Formula, Symmetry, System, Functional, Energy relative to the P63mc (form 1) phase [meV atom⁻¹]
8H-silicon carbide, P6_3mc, starting from P63mc structure 2, RPBE, 0.12